Formula	Space group	System	Functional	Remark	Lowest optical phonon at the zone centre (negative if imaginary) [cm⁻¹]
C15 NbCo2	-	-	PBEsol	-	-78.76
FeRu3Al4	P4/mmm, #123	-	r2SCAN	-	65.01
In2Ga2STe3	P3m1, #156	-3% biaxial strain in the (0001) plane	rVV10	-	16.71
R-phase bismuth iron oxide	-	-2% biaxial strain in the (0001) plane	MACE-MPA-0 (machine-learned potential)	-	88.02
Pt8Pd	I4/mmm, #139	-	PBEsol	-	104.8
rhombohedral diantimony tritelluride	R-3m, #166	-	BEEF-vdW	-	43.25
BaCdSe2	P63/mmc, #194	-	HSE06	-	36.99
ZrTa2Nb2	C2/m, #12	-	r2SCAN	-	65.84
scandium(III) nitride	P-6m2, #187	-	r2SCAN	doubtful	-136.3
BaSn2	P-3m1, #164	-	SevenNet-0 (machine-learned potential)	-	57.61
KAg3ZrSe4	P-43m	-	HISS	-	39.42
RaP2O6	P-31m, #162	-	PET-MAD-S 1.6 (machine-learned potential)	-	77.05
Ga6Se5S	P3m1, #156	-	r²SCAN+D3(BJ)	-	15.67
TiNbWAl	P4mm, #99	at 7.5 GPa	PBEsol	-	166.4
YRhIn2	Cmcm, #63	+0.8% biaxial strain in the (100) plane	r2SCAN	-	80.61
Fe7Pd	Im-3m	-	PBEsol	-	124.4